With r2SCAN, we obtain for Pb<sub>3</sub>SnSe<sub>4</sub> (#166) (under biaxial strain of -3% in the (0001) plane) a perpendicular strain ε<sub>⊥</sub> along the (0001) normal of 3.054 %.
Calculations on Sc<sub>6</sub>O (#162) (under biaxial strain of -3.6% in the (0001) plane) with r2SCAN yield a perpendicular strain ε<sub>⊥</sub> along the (0001) normal of 1.931 %.
With r2SCAN, we obtain for MgZn<sub>2</sub>O<sub>3</sub> (#156) (under biaxial strain of +1.5% in the (0001) plane) a perpendicular strain ε<sub>⊥</sub> along the (0001) normal of -1.118 %.
Calculations on SnC (P3m1) (+0.8% biaxial strain in the (0001) plane) with r2SCAN yield a perpendicular strain ε<sub>⊥</sub> along the (0001) normal of -0.276 %.
Calculations on KCdSbCl<sub>6</sub> (#149) (under biaxial strain of -2% in the (0001) plane) with r2SCAN yield a perpendicular strain ε<sub>⊥</sub> along the (0001) normal of 3.401 %.
Calculations on Bi<sub>3</sub>S<sub>4</sub> (#166) (under biaxial strain of -1.6% in the (0001) plane) with r2SCAN+D3(BJ) yield a perpendicular strain ε<sub>⊥</sub> along the (0001) normal of 2.363 %.
Calculations on MgLa<sub>2</sub>ZrO<sub>6</sub> (#148) (under biaxial strain of +0.5% in the (0001) plane) with HSE06 yield a perpendicular strain ε<sub>⊥</sub> along the (0001) normal of -0.319 %.
With r2SCAN, we obtain for ordered Sn<sub>0.1</sub>Ge<sub>0.3</sub>Si<sub>0.6</sub> (#160) (under biaxial strain of +1.2% in the (0001) plane) a perpendicular strain ε<sub>⊥</sub> along the (0001) normal of -0.445 %.